First-principles data

When Va_{Sb} in hexagonal Li2Ba2SbAs in P-6m2 is calculated with r2SCAN+rVV10 with HSE06 band edges (remark: further charges may be stable), the zero-phonon transition energy for electron capture by the q = +2 defect is 0.96 eV, the reorganization energy for electron capture by the q = +2 defect is 0.32 eV, the average phonon energy ⟨ħω⟩ for electron trapping at a defect of charge +2 is 24 meV, the lower bound to the Huang-Rhys S factor for electron capture at a centre in charge state +2 is 13.3, the classical barrier for nonradiative electron capture in the +2 charge state is 0.32 eV and the luminescence peak if a centre of charge +2 captures an electron radiatively is 0.64 eV.
When tetragonal BaIrN in P42/mmc is calculated with r2SCAN, the perceptual lightness L* is 71, the colour parameter a* is 4, the CIELAB yellow-blue coordinate b* is 7 and the C* value in CIELAB color space is 8.
We ran HSE06 on cubic Cs2SrCaCl6 in Fm-3m and found that its calculated bandgap is 6.49 eV.
We ran r2SCAN on the (121) surface of Cr2C in Pbcn and found that its surface energy is 2.45 J/m².